Computed values

- LiLaBi₂ (P4/nmm, No. 129): r2SCAN+rVV10 density ρ 8.29 g/cc, E_hull (compound itself excluded from the hull) -26 meV atom⁻¹, cohesive energy per atom 3.64 eV/atom, total density of states (TDOS) at E_F 0.32 per eV per atom
- CsRbPa2S6 (P4/mmm): r2SCAN+rVV10 density ρ 5.00 g/cc, E_hull (compound itself excluded from the hull) 0 meV atom⁻¹, cohesive energy per atom 5.20 eV/atom
- LaPrAl₄ (F4̄3m, No. 216): r²SCAN density ρ 4.85 g/cc, E_hull (compound itself excluded from the hull) 3 meV atom⁻¹, total density of states (TDOS) at E_F 0.71 per eV per atom
- Ba₄Fe₃O₉ (Cm, No. 8): r²SCAN density ρ 5.80 g/cc, cohesive energy per atom 5.29 eV/atom